First-principles data

| compound | space group | case | method | result |
|---|---|---|---|---|
| HoAuAl | Pnma, orthorhombic | - | DFT (r2SCAN) | principal EFG component V_zz at the Al site 1.74 ×10²¹ V/m²; EFG asymmetry parameter η at the Al site 0.23; unsigned quadrupole coupling constant (QCC) of Al 6.15 MHz; highest-frequency Al NQR line 1.83 MHz |
| Y3Ir2CuAl3 | P-62m, hexagonal | in the unit cell of Y3Ni2CuAl3 | DFT-PBEsol | N(E) within ~0.2 eV of E_F 0.511 states/eV per atom |
| Hf3Mo3AsP2 | P-62m, hexagonal | - | DFT (r2SCAN) | plasma frequency ω_p 2.32 eV; v_F,rms 2.92 ×10⁵ m/s; ρ_0λ product 29.6 ×10⁻¹⁶ Ω m²; lowest free-carrier plasma energy 1.90 eV; highest plasma frequency ω_p in any direction 3.00 eV; ρλ product along the best axis 18.0 ×10⁻¹⁶ Ω m² |
| BaSrAuSb | F-43m, cubic | - | r2SCAN and r2SCAN+rVV10 | largest component of the Pockels tensor 1.85 pm/V; largest EO figure of merit n³r 124 pm/V; maximum electro-optic figure of merit n³r/ε (ε along the field) 4.53 pm/V; index of refraction (n) 4.064 |